{"compound": "non-crystalline N40O20Si40", "system": "Tl_Si center", "method": "DFT-HSE06", "remark": "this method missed its lab check in oxides; a learned potential made the glass; only 2 of 6 sites gave a value", "1σ site-to-site variation in the vertical trap level above EV, charge state change -1 to 0 [eV]": 0.10}